Simulation summary

Crystal & Symmetry & Case & Functional & E_f(ionized Ga, E_F = E_VBM) [eV] \\
\hline
SnCdSbP & Cc, monoclinic & gallium-for-tin substitution (Ga_Sn) & derived from HSE06, and from a hydrogen-like model (on r²SCAN+rVV10's band mass), and from the study of a defect (r²SCAN+rVV10, against HSE06's band edges) & 0.83 \\